We ran DFT-r2SCAN on Ca3Au4Ga7 (C2/m) and found that its mean Bader charge (Ca) is 1.41 e, its mean Bader charge (Au) is -1.24 e and its mean Bader charge (Ga) is 0.10 e.
We ran DFT-r2SCAN on PdPtAl (P63/mmc) and found that its mean Bader charge (Pd) is -1.08 e, its mean Bader charge (Pt) is -0.94 e and its mean Bader charge (Al) is 2.02 e.
We ran DFT-r2SCAN on VNi6Rh2 (C2/m) and found that its mean Bader charge (V) is 1.23 e, its mean Bader charge (Ni) is -0.04 e and its mean Bader charge (Rh) is -0.50 e.
We ran DFT-r2SCAN on Hf2V3Ir (R-3m) and found that its mean Bader charge (Hf) is 1.28 e, its mean Bader charge (V) is 0.07 e and its mean Bader charge (Ir) is -2.77 e.
We ran r²SCAN+rVV10 on Ca6PtAs2 (P-62m) and found that its mean Bader charge (Ca) is 1.30 e, its mean Bader charge (Pt) is -3.38 e and its mean Bader charge (As) is -2.20 e.
When Na2MnScTe4 (P2/m) is calculated with r²SCAN+rVV10, the mean Bader charge (Na) is 0.84 e, the mean Bader charge (Mn) is 1.02 e, the mean Bader charge (Sc) is 1.70 e and the mean Bader charge (Te) is -1.10 e.
We ran DFT-r2SCAN on Sc2CSe (R-3m) and found that its mean Bader charge (Sc) is 1.75 e, its mean Bader charge (C) is -2.18 e and its mean Bader charge (Se) is -1.32 e.
We ran DFT-r2SCAN on LaMg9Ni3 (C2/m) and found that its mean Bader charge (La) is 1.02 e, its mean Bader charge (Mg) is 1.12 e and its mean Bader charge (Ni) is -3.71 e.
When LaRhSn (C2/m) is calculated with DFT-r2SCAN, the mean Bader charge (La) is 1.42 e, the mean Bader charge (Rh) is -1.11 e and the mean Bader charge (Sn) is -0.31 e.
We ran r²SCAN+U on NaFeP2O7-II and found that its mean Bader charge (Na) is 0.91 e, its mean Bader charge (Fe) is 2.08 e, its mean Bader charge (P) is 3.88 e and its mean Bader charge (O) is -1.54 e.
When CsNaWS4 (P21/m) is calculated with r²SCAN+rVV10, the mean Bader charge (Cs) is 0.84 e, the mean Bader charge (Na) is 0.88 e, the mean Bader charge (W) is 1.81 e and the mean Bader charge (S) is -0.88 e.
We ran DFT-r2SCAN on Pd4Cu3Si (I4/mmm) and found that its mean Bader charge (Pd) is -0.36 e, its mean Bader charge (Cu) is 0.24 e and its mean Bader charge (Si) is 0.72 e.
We ran DFT-r2SCAN on BaTiF6 (Fm-3m) and found that its mean Bader charge (Ba) is 1.79 e, its mean Bader charge (Ti) is 2.57 e and its mean Bader charge (F) is -0.73 e.
We ran r²SCAN+rVV10 on NbIr2Te6 (C2/m) and found that its mean Bader charge (Ir) is -0.37 e, its mean Bader charge (Nb) is 1.18 e and its mean Bader charge (Te) is -0.07 e.
We ran DFT-r2SCAN on V2CuAu (P4mm) and found that its mean Bader charge (V) is 0.70 e, its mean Bader charge (Cu) is -0.37 e and its mean Bader charge (Au) is -1.02 e.
We ran DFT-r2SCAN on K2SrTh2Mo6O24 (P-1) and found that its mean Bader charge (K) is 0.88 e, its mean Bader charge (Sr) is 1.71 e, its mean Bader charge (Th) is 2.91 e, its mean Bader charge (Mo) is 2.82 e and its mean Bader charge (O) is -1.09 e.